DFT results

Q: What does HSE06+D3 give for α-Mo$_{3}$Bi$_{2}$O$_{12}$ (remark: D3 may have made this false)?
A: The computed band gap is 3.75 eV.
In experiments on it, the band gap is 2.88 eV.

Task: estimate the r²SCAN result for WMn2P12 (space group C2/c).
Answer: computed band gap 0.12 eV

Q: What does TPSS give for monoclinic TlLi$_{5}$O$_{4}$ (space group P2/m)?
A: The computed band gap is 1.84 eV.

Task: estimate the PBEsol+U result for rhombohedral FeF3 (space group R-3c) (remark: not the ground state).
Answer: computed band gap 3.05 eV

Task: estimate the HSE06 result for monoclinic BaGeN (space group C2/m).
Answer: computed band gap 0.00 eV

Q: What does SOGGA give for orthorhombic SnZnZrAg (space group Pmmm) (same cell size and shape as MgZrZnSn)?
A: The computed band gap is 0.00 eV.

Task: estimate the HSE06 result for orthorhombic Ag$_{2}$SrGeSe$_{4}$ (space group I222).
Answer: computed band gap 0.73 eV

Task: estimate the HSE06 result for tetragonal InAgI$_{2}$ (space group I4/mcm).
Answer: computed band gap 1.28 eV